Calculated properties

MgHgS2 in Cm by r²SCAN => r2SCAN Eg w/o SOC 1.97 eV
Si, substitutional Zn complexed with Cr at an interstitial site by HSE => binding energy (Zn_Si^0 + Cr_i^+1 -> (Zn_Si-Cr_i)^+1, energy released on pairing) 1.61 eV, binding energy (Zn_Si^-1 + Cr_i^+1 -> (Zn_Si-Cr_i)^0, energy released on pairing) 1.52 eV, binding energy (Zn_Si^-2 + Cr_i^+1 -> (Zn_Si-Cr_i)^-1, energy released on pairing) 1.27 eV
BaMoON2 in C222_1, electron carriers by r²SCAN with spin–orbit coupling (remark: The undoped crystal's own electrons and holes change the coefficient by 10 μV/K or more up to 10¹⁸ per cm³ at 900 K, and the second set's often at heavier doping and lower temperature too. Those values hang on the gap, and on giving electrons and holes the same relaxation time. r2SCAN usually makes a gap too narrow. HSE06 gives these bands a gap of 1.85 eV) => thermoelectric power at 900 K and a carrier density of 1e+18 cm⁻³ -651 μV K⁻¹, thermoelectric power at 900 K and a carrier density of 1e+19 cm⁻³ -472 μV K⁻¹, thermoelectric power at 900 K and a carrier density of 1e+20 cm⁻³ -279 μV K⁻¹, thermoelectric power at 900 K and a carrier density of 1e+21 cm⁻³ -118 μV K⁻¹
cementite-type Pd3Si by r²SCAN => 11 component of the elastic stiffness tensor in Voigt notation 195 GPa, 12 component of the elastic stiffness tensor in Voigt notation 148 GPa, 13 component of the elastic stiffness tensor in Voigt notation 161 GPa, 22 component of the elastic stiffness tensor in Voigt notation 262 GPa, 23 component of the elastic stiffness tensor in Voigt notation 147 GPa, 33 component of the elastic stiffness tensor in Voigt notation 220 GPa
C2H5LiO2 in Pbca by r²SCAN+rVV10 shifted to the HSE06 gap => refractive index na at 589 nm 1.56, n (E ∥ b, λ = 589 nm) 1.56, index of refraction for c-polarized light (589 nm) 1.58
IrSi4P4 in P1 by r²SCAN => bandgap calculated with spin–orbit coupling (SOC) 0.00 eV
Sr4ZnFe3O12 in Im-3m by r²SCAN+U => per-atom electron population of the occupied Zn(3d) states 9.8, EF-referenced center of mass of the occupied Zn 3d partial DOS -4.91 eV, per-atom electron population of the occupied Fe(3d) states 5.6, EF-referenced center of mass of the occupied Fe 3d partial DOS -5.58 eV, per-atom electron population of the occupied O(2p) states 5.1, EF-referenced center of mass of the occupied O 2p partial DOS -2.29 eV
TaNb4Mo5 in P4/mmm by GGA-PBEsol => ΔHf -0.14 eV per atom